{"formula": "SrZrP2O8", "sg": "P-1", "case": "at 600 kelvin", "xc": "DFT (r2SCAN)", "phonon frequency below which 50% of the heat is carried for a grain size of 100 nm [cm-1]": 63, "phonon frequency below which 90% of the heat is carried for a grain size of 100 nm [cm-1]": 550}
{"formula": "AlGaCoO4", "sg": "P4_122", "case": "at 600 kelvin", "xc": "r2SCAN+U", "phonon frequency below which 50% of the heat is carried for a grain size of 100 nm [cm-1]": 90, "phonon frequency below which 90% of the heat is carried for a grain size of 100 nm [cm-1]": 198}
{"formula": "Sn2Fe10NiBa2O22", "sg": "P-3m1", "case": "at 600 kelvin", "xc": "r2SCAN+U", "phonon frequency below which 50% of the heat is carried for a grain size of 100 nm [cm-1]": 62, "phonon frequency below which 90% of the heat is carried for a grain size of 100 nm [cm-1]": 267}
{"formula": "GaCd2AgTe4", "sg": "I-42m", "case": "at 300 kelvin", "xc": "r2SCAN+rVV10", "phonon frequency below which 50% of the heat is carried for a grain size of 100 nm [cm-1]": 29, "phonon frequency below which 90% of the heat is carried for a grain size of 100 nm [cm-1]": 78}
{"formula": "BaGdCuTe3", "sg": "Cmcm", "case": "at 300 K", "xc": "r2SCAN+rVV10", "phonon frequency below which 50% of the heat is carried for a grain size of 100 nm [cm-1]": 41, "phonon frequency below which 90% of the heat is carried for a grain size of 100 nm [cm-1]": 97}
{"formula": "K2LiInBi2", "sg": "Ibam", "case": "at 300 K", "xc": "r2SCAN+rVV10", "phonon frequency below which 50% of the heat is carried for a grain size of 100 nm [cm-1]": 31, "phonon frequency below which 90% of the heat is carried for a grain size of 100 nm [cm-1]": 98}
{"formula": "M-erbium tantalate", "case": "at 300 kelvin", "xc": "DFT (r2SCAN)", "phonon frequency below which 50% of the heat is carried for a grain size of 100 nm [cm-1]": 86, "phonon frequency below which 90% of the heat is carried for a grain size of 100 nm [cm-1]": 365}
{"formula": "Li2C2N8·2H2O", "sg": "P-1", "case": "at 300 kelvin", "xc": "r2SCAN+rVV10", "phonon frequency below which 50% of the heat is carried for a grain size of 100 nm [cm-1]": 75, "phonon frequency below which 90% of the heat is carried for a grain size of 100 nm [cm-1]": 164}
{"formula": "YPSe3S", "sg": "P-1", "case": "at 300 kelvin", "xc": "r2SCAN+rVV10", "phonon frequency below which 50% of the heat is carried for a grain size of 100 nm [cm-1]": 37, "phonon frequency below which 90% of the heat is carried for a grain size of 100 nm [cm-1]": 124}
{"formula": "potassium neodymium tungstate", "sg": "C2/m", "case": "at 600 kelvin", "xc": "DFT (r2SCAN)", "phonon frequency below which 50% of the heat is carried for a grain size of 100 nm [cm-1]": 52, "phonon frequency below which 90% of the heat is carried for a grain size of 100 nm [cm-1]": 412}
{"formula": "Hf3Rb2OF12", "sg": "R-3m", "case": "at 300 kelvin", "xc": "DFT (r2SCAN)", "phonon frequency below which 50% of the heat is carried for a grain size of 100 nm [cm-1]": 51, "phonon frequency below which 90% of the heat is carried for a grain size of 100 nm [cm-1]": 167}
{"formula": "Mo3WSe2S6", "sg": "P-6m2", "case": "at 600 kelvin", "xc": "r2SCAN+rVV10", "phonon frequency below which 50% of the heat is carried for a grain size of 100 nm [cm-1]": 113, "phonon frequency below which 90% of the heat is carried for a grain size of 100 nm [cm-1]": 168}
{"formula": "Pr2Sn2O7", "sg": "Fd-3m", "case": "at 600 K", "xc": "DFT (r2SCAN)", "phonon frequency below which 50% of the heat is carried for a grain size of 100 nm [cm-1]": 64, "phonon frequency below which 90% of the heat is carried for a grain size of 100 nm [cm-1]": 236}
{"formula": "Zn2CdS3", "sg": "Cc", "case": "at 300 kelvin", "xc": "DFT (r2SCAN)", "phonon frequency below which 50% of the heat is carried for a grain size of 100 nm [cm-1]": 51, "phonon frequency below which 90% of the heat is carried for a grain size of 100 nm [cm-1]": 128}
{"formula": "Zr3O", "sg": "P6_322", "case": "at 300 kelvin", "xc": "DFT (r2SCAN)", "phonon frequency below which 50% of the heat is carried for a grain size of 100 nm [cm-1]": 102, "phonon frequency below which 90% of the heat is carried for a grain size of 100 nm [cm-1]": 165}
{"formula": "In2Ca3As4", "sg": "Pnnm", "case": "at 300 kelvin", "xc": "r2SCAN+rVV10", "phonon frequency below which 50% of the heat is carried for a grain size of 100 nm [cm-1]": 54, "phonon frequency below which 90% of the heat is carried for a grain size of 100 nm [cm-1]": 174}
{"formula": "Sn2GeSi", "sg": "I-42d", "case": "at 300 kelvin", "xc": "DFT (r2SCAN)", "phonon frequency below which 50% of the heat is carried for a grain size of 100 nm [cm-1]": 63, "phonon frequency below which 90% of the heat is carried for a grain size of 100 nm [cm-1]": 122}
{"formula": "ZnMg6CaO8", "sg": "P4/mmm", "case": "at 600 kelvin", "xc": "DFT (r2SCAN)", "phonon frequency below which 50% of the heat is carried for a grain size of 100 nm [cm-1]": 119, "phonon frequency below which 90% of the heat is carried for a grain size of 100 nm [cm-1]": 418}
{"formula": "alpha-osmium tetraphosphide", "sg": "P2_1/c", "case": "at 300 kelvin", "xc": "DFT (r2SCAN)", "phonon frequency below which 50% of the heat is carried for a grain size of 100 nm [cm-1]": 101, "phonon frequency below which 90% of the heat is carried for a grain size of 100 nm [cm-1]": 265}
{"formula": "MnFe(PO4)2", "sg": "Pmn21", "case": "at 300 K", "xc": "r2SCAN+U", "phonon frequency below which 50% of the heat is carried for a grain size of 100 nm [cm-1]": 83, "phonon frequency below which 90% of the heat is carried for a grain size of 100 nm [cm-1]": 204}
{"formula": "WMnSr2O6", "sg": "P2_1/c", "case": "at 300 kelvin", "xc": "r2SCAN+U", "phonon frequency below which 50% of the heat is carried for a grain size of 100 nm [cm-1]": 64, "phonon frequency below which 90% of the heat is carried for a grain size of 100 nm [cm-1]": 337}
{"formula": "Ca3Ba3As4P2", "sg": "P-62m", "case": "at 300 kelvin", "xc": "r2SCAN+rVV10", "phonon frequency below which 50% of the heat is carried for a grain size of 100 nm [cm-1]": 46, "phonon frequency below which 90% of the heat is carried for a grain size of 100 nm [cm-1]": 107}
{"formula": "Sr5BaO6", "sg": "C2/m", "case": "at 300 kelvin", "xc": "DFT (r2SCAN)", "phonon frequency below which 50% of the heat is carried for a grain size of 100 nm [cm-1]": 70, "phonon frequency below which 90% of the heat is carried for a grain size of 100 nm [cm-1]": 191}
{"formula": "GePS", "sg": "Pnna", "case": "at 600 kelvin", "xc": "r2SCAN+rVV10", "phonon frequency below which 50% of the heat is carried for a grain size of 100 nm [cm-1]": 60, "phonon frequency below which 90% of the heat is carried for a grain size of 100 nm [cm-1]": 154}
{"formula": "GdLiCl4", "sg": "I4_1/a", "case": "at 300 kelvin", "xc": "DFT (r2SCAN)", "phonon frequency below which 50% of the heat is carried for a grain size of 100 nm [cm-1]": 36, "phonon frequency below which 90% of the heat is carried for a grain size of 100 nm [cm-1]": 165}
{"formula": "WPdBaO6", "sg": "P312", "case": "at 600 kelvin", "xc": "DFT (r2SCAN)", "phonon frequency below which 50% of the heat is carried for a grain size of 100 nm [cm-1]": 57, "phonon frequency below which 90% of the heat is carried for a grain size of 100 nm [cm-1]": 236}
{"formula": "ZrS2", "sg": "P21/m", "case": "at 300 K", "xc": "DFT (r2SCAN)", "phonon frequency below which 50% of the heat is carried for a grain size of 100 nm [cm-1]": 89, "phonon frequency below which 90% of the heat is carried for a grain size of 100 nm [cm-1]": 248}
{"formula": "PdZnSr3O6", "sg": "R-3c", "case": "at 300 kelvin", "xc": "DFT (r2SCAN)", "phonon frequency below which 50% of the heat is carried for a grain size of 100 nm [cm-1]": 73, "phonon frequency below which 90% of the heat is carried for a grain size of 100 nm [cm-1]": 263}
{"formula": "Cu2OCl2", "sg": "Fddd", "case": "at 300 kelvin", "xc": "DFT (r2SCAN)", "phonon frequency below which 50% of the heat is carried for a grain size of 100 nm [cm-1]": 58, "phonon frequency below which 90% of the heat is carried for a grain size of 100 nm [cm-1]": 198}
{"formula": "SnSr2Se3F2", "sg": "Pnma", "case": "at 300 kelvin", "xc": "DFT (r2SCAN)", "phonon frequency below which 50% of the heat is carried for a grain size of 100 nm [cm-1]": 42, "phonon frequency below which 90% of the heat is carried for a grain size of 100 nm [cm-1]": 213}
{"formula": "TbNaS2", "sg": "R-3m", "case": "at 600 kelvin", "xc": "DFT (r2SCAN)", "phonon frequency below which 50% of the heat is carried for a grain size of 100 nm [cm-1]": 74, "phonon frequency below which 90% of the heat is carried for a grain size of 100 nm [cm-1]": 139}
{"formula": "Ag2CdSnTe4", "sg": "I-42m", "case": "at 300 K", "xc": "r2SCAN+rVV10", "phonon frequency below which 50% of the heat is carried for a grain size of 100 nm [cm-1]": 30, "phonon frequency below which 90% of the heat is carried for a grain size of 100 nm [cm-1]": 81}